compound	symmetry	system	functional	remark	result
In1 P1 S1 Zn1	R3m	-	r2SCAN+rVV10	-	lattice contribution to the thermal conductivity along a at 300 K (Boltzmann transport, r2SCAN functional) 14.68 W m⁻¹ K⁻¹; lattice thermal conductivity along the b axis at 300 K (BTE, r2SCAN) 14.68 W m⁻¹ K⁻¹; lattice contribution to the c-axis thermal conductivity at 300 K from Boltzmann transport theory at the r2SCAN level 17.05 W m⁻¹ K⁻¹; phonon MFP at 50% of cumulative κ_L at 300 K from the Boltzmann transport equation with r2SCAN 184.4 nm; average LTC at 300 K excluding isotope scattering, from r2SCAN Boltzmann transport calculations 15.73 W m⁻¹ K⁻¹; fractional four-phonon contribution to the inverse lifetime of heat-carrying phonons at 300 K from Boltzmann transport theory at the r2SCAN level 16.4 %
Ag1 Fr1 P1 S3	C2/m	-	r2SCAN+rVV10	-	E(VB) − E(VB−1) 0.06 eV
CuInS2(110) on top of CuCl(110)	-	-	r2SCAN+rVV10	-	interfacial work of separation 0.81 J/m²; minimum film–substrate interatomic distance 2.18 angstrom; interfacial dipole step Δ_dip 0.00 eV
A15 Mo3Si	Pm-3n	Sr substituting for Mo, 1 in 24	r2SCAN+D3(BJ)-ATM+SOC	-	substitutional energy 5.18 eV
Ac2 Cs2 Se6 Zr1	C2/m	zirconium on the actinium site	hybrid DFT (HSE06)	further charges may be stable	(+1/0) thermodynamic transition level above the valence band edge 2.36 eV; (+1/0) thermodynamic transition level below the conduction band edge 0.32 eV
Y2Ag3Cd3	R3m	-	DFT (r2SCAN)	-	real permittivity ε′ at 633 nm -7.2; imaginary relative permittivity (2nk) at 633 nm 9.0
Co1 Fe2 P2 W1	Pmn2_1	-	DFT (r2SCAN)	-	formation energy from the elements -0.34 eV/atom
ordered Ta0.5Nb0.5F4	Cmmm	-	rSCAN	doubtful: it includes the strain energy of another functional's geometry	mixing enthalpy with respect to I4/mmm NbF4 and I4/mmm TaF4 -20.81 meV/atom
Ge2 Nb1 Ta1 Zr2	Immm	+1.5% biaxial strain in the (001) plane	PET-OMat-S (machine-learned potential)	-	strain energy per atom 7.565 meV/atom; average of the two in-plane principal stresses (tension taken as positive) 4.055 GPa
Nb5V3S20	Cm	-	r2SCAN+rVV10	-	K_0 40 GPa
zincite (zinc monoxide)	-	complex of fluorine at the oxygen position and magnesium at the zinc position	hybrid DFT (HSE06)	shallow levels aren't counted	stable charge state for all Fermi levels in the gap 1 e
Al1 Co5	P-62m	-	PET-OMat-S (machine-learned potential)	-	atomic volume 11.2 Å³/atom
TaVSi	P4/nmm	-	DFT (r2SCAN)	-	formation energy from the elements -0.63 eV/atom
AgCm2Cl8	C2/m	-	r2SCAN+rVV10	-	conduction-band effective mass along b 3.0 m_0; effective mass m_n* for electrons 4° away from the c axis 9.1 m_0
Ge1 O6 S2	P2_1/c	antimony at the germanium position	r2SCAN with HSE06 band edges	-	(+1/−1) thermodynamic transition level above the valence band edge 3.12 eV; (+1/−1) thermodynamic transition level below the conduction band edge 1.95 eV
As2 Li2 Mg1 Zn1	P-4m2	1 + 1 superlattice	DFT (r2SCAN)	-	formation energy from the elements -0.76 eV/atom
Ba2 Pt1 Rh1 Sn4	Amm2	119Sn Mössbauer parameters	DFT (r2SCAN)	-	average isomer shift relative to CaSnO3 or SnO2 1.99 mm/s
Ba2 Ca1 O6 Ta1	C2/m	-	DFT (r2SCAN)	-	calculated E_g (insulating spin channel) 5.02 eV
Cu4 Fe2 O15 Sr4 Y2	Fmmm	-	r2SCAN+U	has imaginary modes	frequency of the most unstable phonon mode -97 cm⁻¹
In1 O1 Sc2 Zr1	P4/mmm	-	DFT (r2SCAN)	-	absorptive part ε_2 of the interband dielectric function averaged from 800 to 2500 nm 23
La3Ni3Sb4	I-43d	-	DFT (r2SCAN)	-	La 5d partial density of states at the Fermi level per eV per La atom 0.63; La 4f partial density of states at the Fermi level per eV per La atom 0.12; Ni 3d partial density of states at the Fermi level per eV per Ni atom 1.18; Sb 5s partial density of states at the Fermi level per eV per Sb atom 0.024; Sb 5p partial density of states at the Fermi level per eV per Sb atom 0.80
ErFeO3	Pnma	at 600 K	r2SCAN+U	-	lattice thermal conductivity along the a axis within a single 100 nm grain 2.2 W m⁻¹ K⁻¹; grain-interior phonon thermal conductivity parallel to b at 100 nm grain size 2.2 W m⁻¹ K⁻¹; phonon thermal conductivity in the c direction inside one 100 nm grain 2.2 W m⁻¹ K⁻¹
AlP(110) on top of Cu2GeS3(010)	-	-	r2SCAN+rVV10	-	interfacial work of separation 1.95 J/m²; shortest distance across the interface 2.23 angstrom; interface dipole (ID) -0.465 eV
ZrGe(110) on top of Bi2OS2(001)	-	-	r2SCAN+rVV10	this method failed a lab check: work of separation	interfacial work of separation 1.47 J/m²
Co2Al9(001) on top of Ti(0001)	-	-	r2SCAN+rVV10	-	interfacial work of separation 3.98 J/m²; shortest distance across the interface 2.64 angstrom; interfacial contact potential -0.536 eV
Ag3 Te3 Y1	R-3	(2-1-13) facet	DFT (r2SCAN)	-	surface ionization potential (IP) 5.05 eV
Bi3 O7 Sb1	P-1	holes	HSE06 + SOC	-	Seebeck coefficient α for a doping density of 1e+18/cm³ at 900 K 776 μV K⁻¹; Seebeck coefficient α for a doping density of 1e+19/cm³ at 900 K 578 μV K⁻¹; Seebeck coefficient α for a doping density of 1e+20/cm³ at 900 K 379 μV K⁻¹; Seebeck coefficient α for a doping density of 1e+21/cm³ at 900 K 179 μV K⁻¹
Au2 C4 K1 Rb1	P-4m2	-	DFT (r2SCAN)	-	formation energy from the elements 0.09 eV/atom
La1 S3 Se2 Te1 Tl3 Y2	Cm	-	MACE-MPA-0 (machine-learned potential)	-	transverse wave speed c_T in a polycrystalline solid 1.575 km s⁻¹; elastic-constant Debye temperature T_D 167.8 K
Li2 P2 S6	C2/m	-	DFT (r2SCAN)	has imaginary modes	frequency of the most unstable phonon mode -16 cm⁻¹; upper limit of the phonon spectrum 670 cm⁻¹; frequency of the highest longitudinal optical (LO) mode at the Γ point 670 cm⁻¹
Mn2 V1	I4/mmm	double counting: fixed, bands: pbesol, kelvin: 600	PBEsol+DMFT at 600 K with a fixed double counting	-	relative DMFT spectral weight of the magnetic ions at the poorer gap edge (taken as 0 for no gap or a gap set by a wide band) 0.00 %
Co1 Cs3 H6	Fm-3m	(110) facet, 6.2 Å film	DFT-PBEsol	-	surface ionization potential (IP) 1.97 eV